* Ag1 Al1 O2 in I-42d, No. 122: r²SCAN E − E(P63/mmc) 83.90 meV per atom